formula & symmetry & case & method & remark & result & experimental value \\
\hline
triclinic ordered Hf$_{0.875}$Zr$_{0.125}$O$_2$ & P1 & niobium dopant on a zirconium site ($\mathrm{Nb_{Zr}}$) & r2SCAN with HSE06 band edges & - & emission FWHM at 300 K for hole capture in charge state 0 0.65 eV & - \\
rhombohedral strontium arsenate & R$\bar{3}$m & - & hybrid DFT (HSE06) & - & net magnetization 0.00 μB per atom & - \\
RbCuMnSe2 & I-4m2 & - & hybrid DFT (HSE06) & - & computed bandgap energy 2.55 eV & - \\
(01$\bar{1}$)-oriented triclinic Ba$_3$Te$_4$O$_{11}$ surface & P$\bar{1}$ & - & DFT (r2SCAN) & - & surface ionization potential 5.98 eV & - \\
monoclinic RhOSe & P2$_1$/c & - & r2SCAN+rVV10 & the magnetic order is undecided & maximum magnetic moment on an individual atom 0.32 μ_B; μ_0M_s 0.00 T; absolute DOS spin polarization at E$_F$ 0.00 %; min(E$_{non}$-FM) − E$_{FM}$ -3 meV per magnetic atom & - \\
rhombohedral ScInSe$_2$ & R$\bar{3}$m & - & hybrid DFT (HSE06) & - & computed bandgap energy 0.54 eV & - \\
monoclinic SrNiPtGe & P2/m & m/n superlattice, m = 1, n = 1 & PET-OMat-S (machine-learned potential) & - & atomic volume 21.2 Å³ per atom & - \\
Y6AgGe2 & P-62m & - & DFT (r2SCAN) & - & minimum Y–Ge interatomic distance 2.99 Å; minimum Y–Ag interatomic distance 3.01 Å & - \\
tetragonal FrNa$_2$TaSe$_4$ & I$\bar{4}$2m & - & r2SCAN+rVV10 & - & principal EFG component V$_{zz}$ at the Ta site -4.40 ×10²¹ V/m²; Ta-site field-gradient asymmetry parameter 0.00; Ta quadrupolar coupling constant C$_Q$ (absolute value) 338 MHz; max. NQR freq. (Ta) 72.3 MHz; principal EFG component V$_{zz}$ at the Se site -1.51 ×10²¹ V/m²; Se-site field-gradient asymmetry parameter 0.74 & - \\
Ta2Fe2Ir3Rh & Fmmm & - & MACE-MPA-0 (machine-learned potential) & - & Hill-averaged shear modulus G$_H$ 139.7 GPa; E$_{Hill}$ 359.0 GPa; VRH Poisson's ratio 0.285; longitudinal wave velocity of the polycrystalline aggregate 5.284 km/s; polycrystalline transverse sound velocity 2.899 km/s; elastic Debye temperature θ$_D$ 395.6 K & - \\
orthorhombic La$_3$BiO$_4$Cl$_4$ & Amm2 & - & DFT (r2SCAN) & - & computed minimum direct energy gap 4.45 eV; computed band gap with SOC 3.72 eV & - \\
orthorhombic Bi(SeO$_3$)Cl & Pnma & 300 K & DFT (r2SCAN) & - & third- to second-order force ratio F$_3$/F$_2$ in percent at classical thermal displacements 15; 4ph percentage of the scattering rate of heat-carrying modes 16; percentage contribution of tunneling to thermal conductivity 31 & - \\
rhombohedral TaNbCo$_3$Cu & R3m & - & hybrid DFT (HSE06) & doubtful: a missing or small moment may come from starting with too little spin, or none & atomic volume 12.6 Å³ per atom & - \\
monoclinic Sr$_2$ScZrO$_6$ & C2/m & - & DFT (r2SCAN) & has imaginary modes; may be too low, without LO-TO splitting & highest phonon frequency ω$_{max}$ 750 1/cm & - \\
monoclinic Sr$_8$NiIn$_2$ & C2/m & - & DFT (r2SCAN) & - & free-carrier plasma frequency 2.10 eV; Fermi velocity v$_F$ (rms) 3.47 ×10⁵ m/s; ω$_p$,min 1.34 eV; largest intraband plasma frequency 2.89 eV & - \\
TiPdGe & Pnma & - & DFT (r2SCAN) & - & per-atom electron population of the occupied Ge(4p) states 3.2; occupied Ge 4p band centre relative to E$_F$ -3.50 eV & - \\
rhombohedral Ti$_3$N$_2$ & R$\bar{3}$m & lattice parameters set to Hf$_3$N$_2$ values & DFT (PBEsol) & - & min. optical phonon freq. at Γ (imag. as negative) 121.2 1/cm & - \\
trigonal BaGaSb & P3m1 & 300 K & r2SCAN+rVV10 & - & lattice thermal conductivity along the a axis 6.3 W/m-K; κ$_{lat}$ (b axis) 6.3 W/m-K; κ$_{lat}$ (c axis) 5.4 W/m-K & - \\
trigonal CsFeIO$_6$ & P312 & - & DFT (r2SCAN) & - & CBM effective mass 4.70 m_0 & - \\
tetragonal ordered Ta$_2$Mo$_{0.5}$W$_{0.5}$Fe & P4/mmm & m/n superlattice, m = 1, n = 1 & DFT (r2SCAN) & doubtful & formation energy -0.07 eV atom⁻¹ & - \\
(010)-oriented orthorhombic Sr$_5$In$_2$P$_6$ surface & Pbam & outermost layer a half-occupied layer of Sr, subsurface Sr and P & r2SCAN+rVV10 & - & displacement of surface strontium atoms away from the middle of the slab -0.32 Å & - \\
orthorhombic HfNb$_2$C$_2$ & Immm & - & DFT (r2SCAN) & - & bulk modulus 214 GPa & - \\
cubic La$_4$Sb$_3$ & I$\bar{4}$3d & - & DFT (r2SCAN) & - & λ$_e$-ph 0.69; Σλ_ν/λ for the three lowest phonon branches (ν = 1–3) 11 %; T$_c$ 2.6 K; superconducting Tc from anisotropic theory 2.6 K; T$_c$^McMillan 2.8 K; critical temperature T$_c$ estimated with the Allen–Dynes equation 2.9 K & superconducting temperature 0.25 K (anti-Th3P4 type) \\
Ca3Zn4 & Immm & (001) surface & DFT (r2SCAN) & on (001), next to Ca and Zn & activation barrier E$_a$ for N$_2$(ads) dissociation calculated with the r2SCAN functional 1.21 eV; N$_2$ dissociation barrier starting from the gas-phase molecule at the r2SCAN level 0.72 eV; r2SCAN dissociative adsorption energy of N$_2$ (adjacent fragments) -0.75 eV; r2SCAN transition-state energy for N$_2$ dissociation 0.72 eV & - \\
triclinic LaCrRuO$_6$ & P$\bar{1}$ & - & r2SCAN+U & - & Ru quadrupolar coupling constant C$_Q$ (absolute value) 70.8 MHz; max. NQR freq. (Ru) 20.9 MHz & - \\
C9H10CeNO12 & P-1 & - & r2SCAN+rVV10 & - & minimum H–O interatomic distance 0.97 Å; minimum H–C interatomic distance 1.08 Å; minimum C–O interatomic distance 1.23 Å; minimum N–C interatomic distance 1.33 Å; minimum C–C interatomic distance 1.39 Å; minimum Ce–O interatomic distance 2.45 Å & - \\
tetragonal Ca$_7$Bi$_3$N$_2$ & I4/mmm & - & r2SCAN+rVV10 & - & formation energy -1.17 eV atom⁻¹ & - \\
Sr2ZnInN & P21/m & - & r2SCAN+rVV10 & - & In quadrupolar coupling constant C$_Q$ (absolute value) 373 MHz; max. NQR freq. (In) 61.9 MHz; principal EFG component V$_{zz}$ at the N site 2.36 ×10²¹ V/m²; N-site field-gradient asymmetry parameter 0.46; N quadrupolar coupling constant C$_Q$ (absolute value) 1.16 MHz; max. NQR freq. (N) 1.01 MHz & - \\
orthorhombic Ba$_2$Ti$_2$O$_5$ & Pmmm & - & r2SCAN+U & - & reflectance dip wavelength 620 nm; reflectance at the dip minimum 12 % & - \\
pucherite (bismuth vanadate) & - & oxygen-site vacancy ($\mathrm{v_{O}}$), 8d site (0.15, 0.31, 0.04) & r2SCAN with HSE06 band edges & further charges may be stable & emission FWHM at 300 K for hole capture in charge state +1 0.68 eV & - \\
MgHgSe2 & P-4m2 & +3.6% biaxial strain in the (001) plane & PET-OMat-S (machine-learned potential) & - & min. optical phonon freq. at Γ (imag. as negative) 44.30 1/cm; average lattice thermal conductivity at 300 K 1.766 W/m-K; 300 K lattice thermal conductivity (LTC) transverse to the c axis 2.064 W/m-K; κ$_{ph}$ ∥ c at 300 K 1.168 W/m-K; orientation-averaged phonon thermal conductivity at 300 K for isotopically pure material 1.784 W/m-K & - \\
orthorhombic HfZr$_2$Ir$_3$ & Immm & - & DFT (r2SCAN) & - & C11 273 GPa; C12 188 GPa; C13 124 GPa; C22 326 GPa; C23 155 GPa; C33 328 GPa & - \\